TiMnIrRu (P-43m); PET-OMat-S (machine-learned potential); unit-cell volume: 230.5 Å³; number of atoms in the cell: 16
Ag$_{2}$In$_{2}$S$_{3}$Te (C2); r²SCAN; unit-cell volume: 425.9 Å³; number of atoms in the cell: 16
Li$_{6}$PbZn (R$\bar{3}$m); r2SCAN+rVV10; unit-cell volume (hexagonal axes): 416.6 Å³; number of atoms in the cell: 24; volume per atom: 17.36 Å³
Al$_{31}$P$_{16}$Sb$_{16}$Y (C2); HSEsol; unit-cell volume (128 atoms): 3117 Å³; volume per atom: 24.35 Å³
BaBi$_{2}$Pd (Cmmm); r2SCAN+rVV10; unit-cell volume: 244.6 Å³; number of formula units Z: 2
Co$_{2}$Ga$_{3}$Ni (P4/mmm); HSE06; unit-cell volume (6 atoms): 69.88 Å³
Si$_{3}$Sn (R3m); MS-PBEl; unit-cell volume (hexagonal axes): 284.3 Å³; number of atoms in the cell: 12; volume per atom: 23.69 Å³
B$_{4}$MgMn$_{2}$Mo (Pmmm); SevenNet-l3i5 (machine-learned potential); unit-cell volume (Z = 1): 77.38 Å³
Ag$_{3}$Al$_{2}$CuNi$_{2}$ (Pmm2); MACE-MPA-0 (machine-learned potential); unit-cell volume: 115.7 Å³; number of atoms in the cell: 8
Ca$_{2}$O$_{4}$Ti (I4/mmm); r2SCAN+rVV10; unit-cell volume: 171.9 Å³; number of formula units Z: 2
Cd$_{2}$MgSeTe$_{2}$ (C2); r²SCAN; unit-cell volume (12 atoms): 347.7 Å³
CuNaS (P6$_{3}$/mmc); r2SCAN+rVV10; unit-cell volume: 104.0 Å³; number of formula units Z: 2; volume per atom: 17.33 Å³